[DFT (PBEsol)] Ni6PdCo in P4/mmm, #123: mass per unit volume = 9.793 g/cc, mean NN distance = 2.448 Å, a = 5.012 Å, c-axis lattice parameter = 3.494 Å, mean distance between the palladium site and the 12 closest atoms = 2.525 Å
[r²SCAN+U] paramontroseite VO2 in Pnma, #62, non-spin-polarized: mass per unit volume = 4.41 g/cc, Fermi-level density of states = 1.167 per eV per atom [measured: VO2 (paramontroseite, orthorhombic, Pnma): density 4 g/cm³]
[r²SCAN+rVV10] CaBi2SiO6 in Cmc21: mass per unit volume = 6.81 g/cc, E_hull (compound itself excluded from the hull) = 12 meV per atom, energy of cohesion = 5.25 eV atom⁻¹
[r2SCAN meta-GGA] tetragonal perovskite KNbO3: mass per unit volume = 4.60 g/cc [measured: KNbO3 (rhombic, Amm2): density 4.64 g/cm³]
[r2SCAN meta-GGA] CsCdTlF4 in I4mm, #107: mass per unit volume = 6.181 g/cc, mean NN distance = 2.399 Å, a = 4.436 Å, c-axis lattice parameter = 14.36 Å, mean distance between the cadmium site and the 6 closest atoms = 2.215 Å
[r2SCAN meta-GGA] Co2Pt3Cu7 in Cmmm, #65: mass per unit volume = 12.59 g/cc, mean NN distance = 2.559 Å, a = 5.343 Å, cell parameter along the b axis = 15.59 Å, c-axis lattice parameter = 3.636 Å, average distance from Co to its 12 nearest neighbors = 2.631 Å
[r²SCAN+rVV10] amorphous indium gallium tin zinc oxide (In0.42Ga0.28Sn0.19Zn0.11O1.54) (remark: a learned potential made the glass): mass density ρm = 6.309 g/cc, Young's modulus (Y) = 111.666 GPa, mean coordination of the cations = 5.246, average bond length = 2.063 Å, formation energy per atom (E_form) = -1.821 eV atom⁻¹
[r2SCAN meta-GGA] Zr6RuTe2 in P-62m, #189: mass per unit volume = 7.69 g/cc, E_hull (compound itself excluded from the hull) = 1 meV per atom, energy of cohesion = 5.66 eV atom⁻¹, Fermi-level density of states = 0.67 per eV per atom
[r2SCAN meta-GGA] Pt5CuZn4 in P4/mmm, #123: mass per unit volume = 15.36 g/cc, mean NN distance = 2.649 Å, a = 2.855 Å, c-axis lattice parameter = 17.25 Å, mean distance between the copper site and the 12 closest atoms = 2.708 Å
[r2SCAN meta-GGA] rock-salt GeSe in Fm-3m: mass per unit volume = 5.67 g/cc, E_hull (compound itself excluded from the hull) = 100 meV per atom, energy of cohesion = 3.34 eV atom⁻¹, Fermi-level density of states = 0.00 per eV per atom [measured: GeSe (Pnma): density 5.6 g/cm³, cohesive energy 642 kJ/mol (heats of formation)]
[r2SCAN meta-GGA] TaFe3C in P4/mmm, #123: mass per unit volume = 10.01 g/cc, energy of cohesion = 6.08 eV atom⁻¹, Fermi-level density of states = 0.394 per eV per atom
[r²SCAN+U] TlBa2Cr2F11 in I4/mmm, #139: mass per unit volume = 4.92 g/cc, E_hull (compound itself excluded from the hull) = 10 meV per atom